1. AgKCl4 in No. 15: r2SCAN+rVV10 average Bader volume per K atom 21.2 Å³, average Bader volume per Ag atom 17.5 Å³, average Bader volume per Cl atom 29.6 Å³